Computed values

| Formula | Space group | Method | Kurtz–Perry effective second-harmonic generation coefficient dKP [pm/V] | max. d_SHG (all polarizations parallel) [pm/V] | Miller's ratio [pm/V] |
|---|---|---|---|---|---|
| chalcopyrite AgAlS₂ | - | r²SCAN | 2.96 | 4.04 | 0.038 |
| Mg₂Ge₂As₃P | No. 5 | r²SCAN | 88.7 | 122 | 0.141 |
| Zr₂Se₃S | No. 31 | r²SCAN | 12.9 | 26.1 | 0.020 |
| La₃CuSiS₇ | No. 173 | r²SCAN | 1.79 | 2.09 | 0.011 |
| Hf3GeO8 | I-42m | r²SCAN | 2.15 | 2.94 | 0.049 |
| CsBrO₃ | No. 160 | r²SCAN | 1.01 | 1.32 | 0.200 |
| ScWN3 | R3c | r²SCAN | 46.8 | 95.7 | 0.043 |
| Sr(OH)Cl | No. 186 | r²SCAN | 0.61 | 1.22 | 0.140 |
| Ba₅Sc₆O₁₄ | No. 36 | r²SCAN | 1.09 | 1.59 | 0.076 |
| K₃La(AsO₄)₂ | No. 4 | r²SCAN | 0.15 | 0.23 | 0.022 |
| La₃AlS₆ | No. 36 | r²SCAN | 3.63 | 6.01 | 0.039 |
| langasite-type La₃Zn₃Ge₂SbO₁₄ | - | r²SCAN | 1.85 | 2.69 | 0.091 |